[PBEsol] ordered Sc₀.₅In₀.₅N (I4₁/amd), at 7.5 GPa: lowest Γ-point phonon frequency excluding acoustic modes (imaginary reported as negative) = 145.5 cm^-1, lattice thermal conductivity (κ_xx + κ_yy + κ_zz)/3 at 300 K = 16.84 W/mK, κ_L (⊥ c, 300 K) = 17.44 W/mK, lattice thermal conductivity κ_L along c at 300 K = 15.64 W/mK, orientation-averaged phonon thermal conductivity at 300 K for isotopically pure material = 16.85 W/mK
[PBEsol] SnTaBa₂O₆ (P4/mmm), at 8 GPa: lowest Γ-point phonon frequency excluding acoustic modes (imaginary reported as negative) = -67.86 cm^-1
[PBEsol] CsRbLiInH6 (P3m1), -1.6% biaxial strain in the (0001) plane: lowest Γ-point phonon frequency excluding acoustic modes (imaginary reported as negative) = 47.60 cm^-1, average electronic part of the relative permittivity = 3.853, polarization-averaged long-wavelength refractive index = 1.963, birefringence n_∥ − n_⊥ relative to the optic axis = 0.080
[PET-MAD-S 1.6 (machine-learned potential)] B₇NP₆ (I4̄m2): lowest Γ-point phonon frequency excluding acoustic modes (imaginary reported as negative) = 13.22 cm^-1
[r2SCAN] Ti3Mo2Pt (P4/mmm): lowest Γ-point phonon frequency excluding acoustic modes (imaginary reported as negative) = 66.09 cm^-1
[PBEsol] NiAs-type NbS, -1.5% biaxial strain in the (10-10) plane: lowest Γ-point phonon frequency excluding acoustic modes (imaginary reported as negative) = 156.7 cm^-1
[PET-MAD-S 1.6 (machine-learned potential)] TiNb3CN3 (R3m): lowest Γ-point phonon frequency excluding acoustic modes (imaginary reported as negative) = 107.0 cm^-1
[PBEsol+D3(BJ)] AlK₂H₅ (P4/mmm): lowest Γ-point phonon frequency excluding acoustic modes (imaginary reported as negative) = 106.9 cm^-1
[PBEsol] Mg3Hg2ZnTe6 (P3m1): lowest Γ-point phonon frequency excluding acoustic modes (imaginary reported as negative) = 16.22 cm^-1, lattice thermal conductivity (κ_xx + κ_yy + κ_zz)/3 at 300 K = 1.796 W/mK, κ_L (⊥ c, 300 K) = 2.189 W/mK, orientation-averaged phonon thermal conductivity at 300 K for isotopically pure material = 1.820 W/mK
[r2SCAN+D3(BJ)-ATM] LaGeTaO6 (P-31c): lowest Γ-point phonon frequency excluding acoustic modes (imaginary reported as negative) = 76.87 cm^-1, average electronic part of the relative permittivity = 4.058, polarization-averaged long-wavelength refractive index = 2.014, birefringence n_∥ − n_⊥ relative to the optic axis = -0.122
[r2SCAN] BiSn₂Ga₂Zn₂Sb₅ (C2): lowest Γ-point phonon frequency excluding acoustic modes (imaginary reported as negative) = 38.47 cm^-1
[LDA] HfRhP (F-43m): lowest Γ-point phonon frequency excluding acoustic modes (imaginary reported as negative) = 218.1 cm^-1, birefringence n_∥ − n_⊥ relative to the optic axis = 0.000
[vdW-DF2] Cs2NaCaF6 (Fm-3m), at 6 GPa: lowest Γ-point phonon frequency excluding acoustic modes (imaginary reported as negative) = 78.13 cm^-1
[PET-MAD-S 1.6 (machine-learned potential)] GaIr₂YCa (Imm2), +3% shear strain between [001] and [100]: lowest Γ-point phonon frequency excluding acoustic modes (imaginary reported as negative) = 84.51 cm^-1
[r2SCAN] ordered Cs₀.₅Rb₁.₅Te (P4̄m2): lowest Γ-point phonon frequency excluding acoustic modes (imaginary reported as negative) = 42.39 cm^-1
[PBEsol] VNbO₅ (Pmn2₁), +2.4% biaxial strain in the (001) plane, other dimensions held: lowest Γ-point phonon frequency excluding acoustic modes (imaginary reported as negative) = -76.10 cm^-1, average electronic part of the relative permittivity = 5.386, polarization-averaged long-wavelength refractive index = 2.321